HSE06 gives GaSbO4 [No. 31] a net magnetic moment of 0.00 μB per formula unit.
r²SCAN+D4 gives GaAl2Te3 [No. 36] a total magnetic moment of 0.00 μB/formula unit.
r2SCAN predicts that Hf3Cr2N5 [No. 139] (remark: another spin order may be lower) has a magnetic moment of 6.06 μB per formula unit.
r²SCAN+rVV10 predicts that RbICl4 [No. 140] has a total spin moment of 0.00 μB per formula unit.